| crystal | symmetry | theory | mass per unit volume [g/cm3] | cohesive energy per atom [eV/atom] |
|---|---|---|---|---|
| silver bismuth tin sulfide AgBiSnS3 | Cmc21 | r²SCAN | 5.37 | 3.20 |